Simulation summary

Crystal & Space group & System & Method & Remark & Result & observed \\
\hline
CuPt-ordered GaAs$_{0.5}$P$_{0.5}$ & - & Cr-on-Ga substitution, site 3a: 0 0 0 & r2SCAN with HSE06 band edges & - & zero-phonon line (ZPL) for hole capture at q = -1 0.99 eV; relaxation energy E$_{rel}$ (hole capture, initial charge -1) 0.13 eV; average phonon energy for hole capture in charge state -1 24 meV; lower bound to the Huang-Rhys S factor for hole capture at a centre in charge state -1 5.3; classical activation energy for non-radiative capture of a hole by the defect with charge -1 1.44 eV; vertical emission energy for radiative hole capture by the -1 state 0.86 eV & - \\
Ga$_{2}$AgCuPt$_{4}$ & Cmmm & - & r2SCAN & - & computed energy band gap 0.0 eV & - \\
WNbVC$_{3}$ & I4mm & - & WC & - & DOS within ~0.4 eV of E$_{F}$ 0.513 states/eV per atom & - \\
hexagonal WC(10$\bar{1}$0) deposited on monoclinic MgMoO$_{4}$(110) & - & - & r2SCAN+rVV10 & this method failed a lab check: work of separation & work of interfacial separation 0.450 J/m2 & - \\
Ga$_{2}$BaO$_{4}$ & Ama2 & - & GW (G₀W₀@r2SCAN) & - & computed direct band gap 5.67 eV; Z$_{VBM}$ 0.77; quasiparticle residue at the bottom of the conduction band 0.85; computed fundamental gap including spin–orbit effects 5.66 eV; computed smallest direct gap including spin–orbit coupling (SOC) 5.66 eV & - \\
Fe$_{2}$AsTe$_{3}$ & Pm & - & HSE06 & - & computed energy band gap 0.0 eV & - \\
ordered Hf$_{0.5}$Zr$_{0.5}$B$_{2}$ & Immm & - & r2SCAN & - & density of electronic states at ε$_{F}$ 0.094 per eV per atom & - \\
InBiSr$_{2}$S$_{5}$ & Cmc2$_{1}$ & - & r2SCAN+rVV10 and r2SCAN & - & Froehlich coupling parameter of the electron polaron 1.40; stabilisation energy of the electron polaron 41 meV; polaron-renormalized electron effective mass 0.40 mₑ; hole Fröhlich coupling constant 2.06; hole-polaron binding energy E$_{b}$ 61 meV; m$_{pol}$ (holes) 1.0 mₑ & - \\
Y2RhCu & P4/mmm & - & r2SCAN & - & magnitude of e²qQ/h at the Cu site 2.50 MHz; highest Cu NQR frequency 1.25 MHz & - \\
Cu$_{2}$Pd$_{4}$MnTe & R$\bar{3}$m & - & r2SCAN & - & volume per atom 15 Å³ per atom & - \\
InIrBa$_{2}$N & P4/mmm & - & r2SCAN+rVV10 & - & C$_{abs}$/V of a small sphere in water (400–700 nm) 28 μm²/μm³; C$_{abs}$/V of a small sphere in water (700–1350 nm) 6.9 μm²/μm³ & - \\
CeNaBr$_{4}$ & C2/m & - & r2SCAN+rVV10 & - & hole effective density of states (Nv) at room temperature 2.6e+21 cm^-3; spacing between the uppermost valence band and the next one of like spin 1.79 eV; energy distance to the opposite-spin VBM 1.81 eV & - \\
cubic La$_{2}$O$_{3}$ & Ia$\bar{3}$ & 300 K & r2SCAN & - & frequency at which the normalised accumulated lattice thermal conductivity reaches 50% 42 cm-1; frequency at which the normalised accumulated lattice thermal conductivity reaches 90% 103 cm-1 & - \\
SnAgDy & P6$_{3}$mc & - & r2SCAN & - & stiffness matrix element C$_{11}$ 149 GPa; stiffness matrix element C$_{12}$ 71.6 GPa; stiffness matrix element C$_{13}$ 41.0 GPa; stiffness matrix element C$_{33}$ 122 GPa; stiffness matrix element C$_{44}$ 53.7 GPa & - \\
SrCa2Te3 & Immm & holes & r2SCAN with spin–orbit coupling & - & thermoelectric power (TEP) at 600 K with doping of 1e+18 per cubic centimetre 546 uV/K; thermoelectric power (TEP) at 600 K with doping of 1e+19 per cubic centimetre 350 uV/K; thermoelectric power (TEP) at 600 K with doping of 1e+20 per cubic centimetre 167 uV/K; thermoelectric power (TEP) at 600 K with doping of 1e+21 per cubic centimetre 52 uV/K & - \\
Y6PtGe2Se3 & C2/m & - & r2SCAN+rVV10 & - & energy above the ground-state hull 74 meV atom⁻¹; cohesive energy E$_{c}$ 5.66 eV/atom; mass per unit volume 6.26 g/cc; formation enthalpy with spin-orbit coupling -1.618 eV/atom & - \\
LaCu3Ga2 & P63/mmc & - & r2SCAN & - & free-carrier plasma frequency 4.85 eV; v$_{F}$,rms 5.88 ×10⁵ m/s; ρλ 13.0 ×10⁻¹⁶ Ω m²; ħω_p,min 4.14 eV; max. plasma freq. 5.16 eV; resistivity–mean free path product along the best axis 11.8 ×10⁻¹⁶ Ω m² & - \\
La2Ni4PdP3 & P-4m2 & - & r2SCAN & - & volume per atom 16 Å³ per atom & - \\
2H-AlN & - & Hf-Si pair (Hf$_{\mathrm{Al}}$–Si$_{\mathrm{Al}}$) & r2SCAN & the host may rearrange around Hf_Al–Si_Al(-2) & pair binding energy (positive if bound) for Hf$_{\mathrm{Al}}$′ + Si$_{\mathrm{Al}}$′ ⇌ (Hf$_{\mathrm{Al}}$-Si$_{\mathrm{Al}}$)′′ 1.56 eV & - \\
VCrRbS$_{3}$ & P2$_{1}$/m & - & HSE06 & - & computed direct band gap 0.87 eV & - \\
InSb-I & - & (111) biaxial strain, ε = +4.5% & r2SCAN & - & unit-cell parameter a 6.703 Å; mass per unit volume 5.233 g/cc; avg. NN distance r$_{NN}$ 2.847 Å; shortest center-to-vertex distance in the Sb coordination polyhedron 2.847 Å; longest Sb bond length in the first coordination shell 2.922 Å; perpendicular strain ε$_{⊥}$ along the (111) normal -2.402 % & unstrained InSb (cubic, F-43m): a = 6.48 Å; unstrained InSb (zinc blende, F-43m): density 5.74 g/cm³ (solid at melting point) \\
Rh & Fm-3m & - & r2SCAN & - & G-modulus 162 GPa; elastic modulus 409 GPa & shear modulus 153 GPa, Young's modulus 378.54 GPa \\
V$_{2}$Te$_{2}$O$_{9}$ & P2$_{1}$/c & H in an interstitial position & HSE06 & - & transition level ε(+1/0) measured from the VBM 1.64 eV; transition level ε(+1/0) measured down from the CBM 1.60 eV & - \\
Sc$_{2}$Sb$_{2}$Se$_{3}$Te$_{3}$ & Pm & at 1 GPa & r2SCAN+D3(BJ) & - & unit-cell parameter a 6.964 Å; b 4.019 Å; lattice parameter c 10.10 Å; mass per unit volume 5.775 g/cc; avg. NN distance r$_{NN}$ 2.740 Å; shortest center-to-vertex distance in the Te coordination polyhedron 2.704 Å & - \\
GaRu$_{3}$V$_{2}$ & P4/mmm & - & r2SCAN & - & real part of the dielectric constant at a wavelength of 633 nm 25; imaginary part of the dielectric function at 633 nm 43 & - \\
AuAg$_{3}$S$_{2}$ & R32 & - & HSE06 & - & computed E$_{g}$ (direct) 2.386 eV & - \\
ferroelectric orthorhombic HfO$_{2}$ & - & Sc-Ti pair (Sc$_{\mathrm{Hf}}$–Ti$_{\mathrm{Hf}}$) & r2SCAN & some electrons of Sc_Hf–Ti_Hf(-6) may be the host's own; Sc_Hf–Ti_Hf(-6) may not be converged & transition level ε(−3/−6) measured from the VBM 5.14 eV & - \\
AuGeTe$_{2}$ & Pmm2 & - & r2SCAN+rVV10 & - & lightness (L*) 89; a* value 1; CIE b* 1; chroma in the CIE L*a*b* colour space 1 & - \\
Ca$_{2}$SiB$_{2}$O$_{7}$ & P$\bar{4}$2$_{1}$m & Al-on-Si substitution & r2SCAN with HSE06 band edges & further charges may be stable & emission linewidth at room temperature for electron capture by the 0 charge state 0.84 eV & - \\
Mo$_{3}$V$_{3}$Sb$_{2}$ & R32 & Fe-on-Mo substitution, sublattice concentration 1/12 & r2SCAN & doubtful & DOS within ~0.4 eV of E$_{F}$ 0.622 states/eV per atom; spin polarization P close to the Fermi level 1.12 %; net spin magnetic moment per cell 2.584 Bohr magnetons; maximum atom-resolved spin moment 2.763 Bohr magnetons & - \\
RhNi$_{2}$Ge & Fmmm & - & r2SCAN & - & lightness (L*) 83; a* value -1; CIE b* 3; chroma in the CIE L*a*b* colour space 3 & - \\
InRh$_{4}$Zr$_{3}$ & Pmma & - & r2SCAN & - & average partial charge on zirconium by Bader partitioning 1.63 e; average partial charge on rhodium by Bader partitioning -1.31 e; average partial charge on indium by Bader partitioning 0.33 e & - \\